Within r2SCAN+rVV10, amorphous silicon aluminum oxynitride (Al/(Si+Al) = 0.16, N/(N+O) = 0.59) (remark: a learned potential made the glass; this method failed its lab check; its conductivities tend to be low) is found to have a Allen-Feldman thermal conductivity at 300 K of 1.27 W/(m K) and a thermal diffusivity at 300 K of 0.614 mm²/s. Within r2SCAN+U, Cl3 Cr2 H3 O3 [Cm, monoclinic] (remark: not an altermagnet) is found to have a spin polarisation of a current along its best direction of 0.00 %, a largest altermagnetic splitting of 0.00 eV and a mean altermagnetic splitting of 0.000 eV. CdAl [P4/nmm] was studied in r2SCAN+rVV10, where its density equals 6.23 g/cm³, its energy above competing phases equals 64 meV/atom, its cohesive energy equals 2.47 eV/atom and its states at Fermi level equals 0.36 per eV per atom. Within r2SCAN with spin–orbit coupling, Co2 Pt1 Rh9 [P4/mmm, tetragonal] is found to have an orbital moments (spins along c, Co) of 0.069 μB and an orbital moments (spins along a, Co) of 0.073 μB. Ba2Y3Si2O8F5 [Pba2] was studied in DFT-r2SCAN, where its field gradient Vzz (Ba) equals 13.7 ×10²¹ V/m², its field gradient's asymmetry (Ba) equals 0.67, its quadrupole coupling size (Ba) equals 78.1 MHz, its highest NQR line (Ba) equals 41.9 MHz, its field gradient Vzz (Si) equals -1.75 ×10²¹ V/m² and its field gradient's asymmetry (Si) equals 0.89. The (01-15) surface of ordered Ga1.25Al1.75O4 [R3m, rhombohedral] was studied in DFT-r2SCAN, where its surface energy equals 1.2 J/m². Within DFT-r2SCAN, Co1 Ge1 Li1 [P4/nmm, tetragonal] is found to have a plasma frequency of 3.24 eV, a rms Fermi velocity of 4.61 ×10⁵ m/s, a resistivity times mean free path of 22.8 ×10⁻¹⁶ Ω m², a lowest plasma frequency of 2.05 eV, a highest plasma frequency of 3.70 eV and a resistivity times mean free path along best axis of 18.2 ×10⁻¹⁶ Ω m². Within DFT-r2SCAN, Ni1 Ru1 Sc1 Y1 [P4mm, tetragonal] is found to have a quadrupole coupling size (Ru) of 28.4 MHz and a highest NQR line (Ru) of 8.52 MHz. RhGa on diamond(111) was studied in DFT-r2SCAN, where its interface energy equals 3.67 J/m². ordered Hf0.25Zr0.75Ru [R-3m, rhombohedral] was studied in DFT-r2SCAN (remark: metallic, and in good metals electrons carry most of the heat), where its bulk over shear modulus equals 2.10, its longitudinal sound speed equals 5.57 km/s, its transverse sound speed equals 3.01 km/s, its mean sound speed equals 3.36 km/s, its Debye temperature equals 387 K and its minimum lattice thermal conductivity equals 0.97 W/(m K). Within DFT-PBEsol, HfTi2Ru [P4/mmm] is found to have a lowest optical phonon at the zone centre (negative if imaginary) of 121.2 cm⁻¹, a resistivity from phonons at 300 K (in the basal plane) of 21.04 μΩ cm, a resistivity from phonons at 300 K (along c) of 33.32 μΩ cm, an electron-phonon coupling constant λ of 0.449 and an electrons' mean free path at 300 K of 4.236 nm. Within DFT-r2SCAN, Ga4 La1 Ti2 [I4/mmm, tetragonal] is found to have an electrons per atom (filled shells, Ga 4s) of 1.1, a band centre from the Fermi level (filled shells, Ga 4s) of -6.68 eV, an electrons per atom (filled shells, Ga 4p) of 2.2 and a band centre from the Fermi level (filled shells, Ga 4p) of -3.05 eV. Mo2 O6 Ta1 [P4_2/mnm, tetragonal] was studied in DFT-HSE06, where its volume equals 12 Å³ per atom. Within DFT-r2SCAN, Mg1 Ni1 Rh1 Ti1 [F-43m, cubic] is found to have a magnetisation of 0.081 T and a spin polarisation at Fermi level of -14 %. Cs2Pb2O3 [I213] was studied in HSE06 with spin-orbit coupling, where its excess of the least direct gap over the band gap by HSE06 with spin-orbit coupling equals 0.00 eV and its narrowing of HSE06's band gap by spin-orbit coupling equals 0.63 eV. Within r2SCAN+rVV10, B1 Cs1 K2 S3 [Pmmn, orthorhombic] is found to have a mean Bader basin volume (Cs) of 44.2 Å³, a mean Bader basin volume (K) of 21.7 Å³, a mean Bader basin volume (B) of 4.8 Å³ and a mean Bader basin volume (S) of 39.7 Å³. Within derived from the RPA on the spins' coupling (on r2SCAN+U's orbitals), F6 Ga2 Mn1 [Pnma, orthorhombic] (remark: too small to rank the orders) is found to have a lead of the best antiparallel order over parallel spins by the RPA of 2 meV per magnetic atom. NaSr3SbO6 [R-3c] (at 300 K) was studied in DFT-r2SCAN, where its frequency below which heat is carried (50%) equals 61 cm-1 and its frequency below which heat is carried (90%) equals 161 cm-1. Ca1 P2 Sr2 [Cmc2_1, orthorhombic] (evaluated at temperature T = 600 K) was studied in r2SCAN+rVV10, where its frequency below which heat is carried (50%) equals 38 cm-1 and its frequency below which heat is carried (90%) equals 143 cm-1. Within PBEsol+DMFT, the (100) surface of Al1 N1 Ni1 Sc1 [P4/nmm, tetragonal] (8.3 Å slab) is found to have a largest lasting moment of a d shell in the paramagnet of 0.184 μB, a largest instantaneous moment of a d shell of 0.966 μB and a mass enhancement of the quasiparticles of 1.298. Ir3Si4(100) [Pnma] on top of La2O3(01-11) [P-3m1] was studied in r2SCAN+rVV10 (remark: this method failed a lab check: work of separation), where its work of separation equals 1.80 J/m². Mo3 V5 [Cmmm, orthorhombic] was studied in DFT-r2SCAN, where its interband ε2 (3 eV) equals 23 and its interband ε2 (5 eV) equals 13. InSCl [R3m] was studied in DFT (LDA), where its bulk modulus equals 30 GPa. Within DFT-r2SCAN, Hf1 Ir3 Sc2 [P4/mmm, tetragonal] is found to have a mean Bader charge (Sc) of 1.64 e, a mean Bader charge (Hf) of 1.81 e and a mean Bader charge (Ir) of -1.69 e. Sr3In4Sn2 [C2/m] was studied in DFT-r2SCAN, where its elastic constant (C46) equals -0.2 GPa. Within PET-OMat-S (machine-learned potential), Ca5 Ga2 P4 [Cmce, orthorhombic] is found to have a volume of 27 Å³ per atom. Within HSE06 with spin–orbit coupling, holes in Sr3P4O13 [P-1] (remark: The holes are so heavy that they may hop rather than move in bands, which the calculation assumes) is found to have a Seebeck coefficient at 300 K (doping 1e+18 per cm³) of 716 μV/K, a Seebeck coefficient at 300 K (doping 1e+19 per cm³) of 517 μV/K, a Seebeck coefficient at 300 K (doping 1e+20 per cm³) of 317 μV/K and a Seebeck coefficient at 300 K (doping 1e+21 per cm³) of 104 μV/K. gamma′-Fe4N [Pm-3m, cubic] was studied in DFT-r2SCAN, where its mean Bader basin volume (Fe) equals 11.5 Å³ and its mean Bader basin volume (N) equals 8.3 Å³. Within DFT-r2SCAN, Ag2 Au8 Sn1 [C2/m, monoclinic] is found to have a permittivity at 633 nm (ε1) of -17 and a permittivity at 633 nm (ε2) of 8.4. Within AM05, In1 N1 Y2 [C2/m, monoclinic] is found to have a density of states within about 0.4 eV of the Fermi level of 0.582 states/eV per atom. Within DFT-r2SCAN, Au1 Ba1 In2 Si1 [I4mm, tetragonal] is found to have a mean Bader charge (Ba) of 1.28 e, a mean Bader charge (Au) of -1.18 e, a mean Bader charge (In) of 0.22 e and a mean Bader charge (Si) of -0.55 e. Be1 Cd4 S5 [I-4, tetragonal] was studied in DFT-r2SCAN, where its highest phonon frequency equals 507 cm-1, its highest longitudinal phonon frequency at gamma equals 507 cm-1, its mean phonon frequency equals 213 cm-1, its Debye temperature of the mean phonon frequency equals 408 K, its widest phonon gap equals 143 cm-1 and its zero point energy equals 39.6 meV/atom.